compound & symmetry & case & theory & Seebeck coefficient with 10²⁰ holes per cm³ at 600 K from the bands alone [μV/K] & conductivity mass with 10²⁰ holes per cm³ at 600 K [mₑ] & complexity factor with 10²⁰ holes per cm³ at 600 K & peak power factor with holes at 600 K for 10 fs [μW/(cm K²)] & peak power factor with holes at 600 K for 10 fs along the best axis [μW/(cm K²)] & ratio of the best axis's peak power factor with holes at 600 K to the worst axis's at that doping \\
\hline
Y2SiCl2 & #166 & temperature: 600, bands: hse06, doping: 20 & Boltzmann transport at a constant relaxation time (r2SCAN's bands fitted to HSE06's, with spin-orbit coupling) & 257 & 1.06 & 2.3 & 25.2 & 37.9 & 495.0 \\
TlScTe2 & R-3m & temperature: 600, bands: hse06, doping: 20 & Boltzmann transport at a constant relaxation time (r2SCAN's bands fitted to HSE06's, with spin-orbit coupling) & 58 & 0.25 & 0.8 & 4.7 & 6.8 & 1.9 \\